r2SCAN meta-GGA run on Y4AgZnAl2 (R-3m) finished: heat of formation = -0.40 eV per atom